Calculated properties

| Formula | Symmetry | Theory | TCR at 300 K [% per K] | Resistivity ρ at T = 77 K [uOhm cm] | 300 K resistivity of a 8 nm line along the most conductive of the three axes [uOhm cm] | Current-weighted carrier mean free path ℓ (300 K) [nm] | Transport relaxation time τ$_{tr}$ (Drude model, 300 K) [fs] | Electronic thermal conductivity from the Wiedemann–Franz law at 300 K [W m-1 K-1] |
|---|---|---|---|---|---|---|---|---|
| In3Se2 | R-3m | r2SCAN | 0.34 | 9.0 | 71 | 7.3 | 8.8 | 17 |
| MoNbW$_{6}$ | P4/mmm | r2SCAN | 0.37 | 0.72 | 20 | 21 | 20 | 120 |
| LuRh$_{2}$ Laves phase | - | r2SCAN | 0.35 | 4.7 | 45 | 5.9 | 12 | 28 |
| Ge$_{2}$Nb$_{3}$ | P4/mbm | r2SCAN | 0.36 | 10 | 65 | 2.7 | 5.5 | 11 |
| C$_{3}$Ta$_{4}$ | R3m | PBEsol + spin-orbit coupling | 0.42 | 8.3 | 95 | 6.9 | 20 | 12 |
| fluorite-type scandium(II) hydride | Fm$\bar{3}$m | r2SCAN | 0.44 | 1.1 | 24 | 8.8 | 14 | 50 |
| Al$_{4}$Au$_{3}$PdSr$_{2}$ | P$\bar{4}$m2 | r2SCAN | 0.36 | 4.9 | 34 | 6.1 | 8.4 | 29 |
| AlPtZr | P$\bar{6}$2m | r2SCAN | 0.36 | 11 | 38 | 3.3 | 7.4 | 12 |
| Ca$_{2}$PdPt$_{2}$ | Immm | r2SCAN | 0.35 | 3.4 | 30 | 17 | 22 | 43 |
| BaAl2Ge2 | I4/mmm | r2SCAN | 0.36 | 15 | 140 | 7.7 | 13 | 8.7 |
| L21 MgNi$_{2}$Sb | - | PBEsol + spin-orbit coupling | 0.34 | 4.2 | 37 | 6.6 | 7.8 | 37 |
| AlGeY | Cmcm | r2SCAN | 0.37 | 2.5 | 30 | 13 | 15 | 40 |
| scandium trialuminide | R$\bar{3}$m | r2SCAN | 0.40 | 1.3 | 33 | 15 | 20 | 51 |
| La$_{7}$Rh$_{3}$ | P6$_{3}$mc | r2SCAN | 0.34 | 68 | 260 | 1.1 | 4.5 | 2.5 |
| Cu$_{2}$MgSc$_{3}$ | P4/mmm | r2SCAN | 0.35 | 8.1 | 47 | 4.2 | 7.2 | 19 |